At the r²SCAN+SOC level, Sc3Zr3FeBi2 in P-62m shows a magnetocrystalline anisotropy energy per unit volume of 0.21 MJ/m³, a magnetic anisotropy energy (MAE) of 0.26 meV per magnetic atom and a spin contribution to the magnetization of 0.07 T.
According to r²SCAN+SOC, MnSb2F12 in P-1 has a magnetocrystalline anisotropy energy per unit volume of 0.013 MJ/m³ and a magnetic anisotropy energy (MAE) of 0.017 meV per magnetic atom.